## Al₂Fe₃Si (space group P6₃/mmc)
HISS results
remark: other calculations of this phase find no net moment
total magnetic moment: 6.46 μB per formula unit